Computed values

D022 TaAl3 (I4/mmm); BLYP; unit cell volume: 131.6 Å³; number of formula units Z: 2; volume per atom: 16.46 Å³
beta-TiBa2O4; MACE-MPA-0 (a learned potential that was trained on PBE), at its own relaxed structure and not DFT's; unit cell volume: 518.8 Å³; number of formula units Z: 4; volume per atom: 18.53 Å³
AlInSb2 (Cmmm, No. 65); DFT (PBEsol); cell volume: 206.3 Å³; number of formula units Z: 2
Ge2BiSbSe5 (Cm, No. 8); PET-MAD-S 1.6 (machine-learned potential); unit cell volume: 495.8 Å³; number of formula units Z: 2